At the DFT (r2SCAN) level, SrPd2Al9 (P6/mmm, hexagonal) shows an E_f of -0.38 eV atom⁻¹.

According to hybrid DFT (HSE06), Co7Al (Fm-3m, cubic) has an E_f of -0.26 eV atom⁻¹.

According to r2SCAN+rVV10, Y2PoSe2 (Immm, orthorhombic) has an E_f of -1.89 eV atom⁻¹.

At the hybrid DFT (HSE06) level, Pr2MoB2O9 (P-1, triclinic) shows an E_f of -2.83 eV atom⁻¹.

According to r2SCAN+rVV10, NiRh2Sb3 (P-6m2, hexagonal) has an E_f of -0.22 eV atom⁻¹.

According to DFT-PBEsol, half-Heusler hafnium nickel tin has an E_f of -0.67 eV atom⁻¹.

According to DFT (r2SCAN), NaSr3SiS3 (P-1, triclinic) has an E_f of -1.83 eV atom⁻¹.

According to rev-vdW-DF2, PtSeTe (P63mc, hexagonal) has an E_f of -0.05 eV atom⁻¹.

At the r2SCAN+U level, TaVO4 (C2/m, monoclinic) shows an E_f of -2.94 eV atom⁻¹.

According to DFT (r2SCAN), TiOsRuSi (F-43m, cubic) has an E_f of -0.85 eV atom⁻¹.

At the DFT (r2SCAN) level, BaZnW2Te6 (Cmcm, orthorhombic) shows an E_f of -0.34 eV atom⁻¹.

According to r2SCAN+rVV10, BaSr2Te3 (Immm, orthorhombic) has an E_f of -2.05 eV atom⁻¹.

At the r2SCAN+rVV10 level, Mg(BF4)2 (C2/m) shows an E_f of -3.25 eV atom⁻¹.

According to DFT (r2SCAN), Zn2MnAl3S8 (R-3m, rhombohedral) has an E_f of -1.12 eV atom⁻¹.

At the DFT (r2SCAN) level, Sc12Co6Zn (Im-3, cubic) shows an E_f of -0.16 eV atom⁻¹.

At the r2SCAN+rVV10 level, Ag2InGeSe4 (Pmn21) shows an E_f of -0.28 eV atom⁻¹.